{"compound": "MgYLaO4", "space_group": "Pnma", "method": "PET-MAD, harmonic, at constant volume, on a structure that the potential relaxed and DFT didn't", "constant-volume heat capacity CV at 298 K (MLIP, harmonic approximation) [J/(mol K)]": 142.8}
{"compound": "GdB4", "space_group": "P4/mbm", "experiment": "density 6.47 g/cm³ (tetragonal)", "method": "r2SCAN", "convex hull distance ΔE_hull [meV/atom]": 0.0, "E_coh per atom [eV atom⁻¹]": 6.40, "N(EF) [per eV per atom]": 0.10, "band value of the electronic specific heat coefficient [mJ/(mol K²)]": 1.15, "mass per unit volume [g/cm³]": 6.47}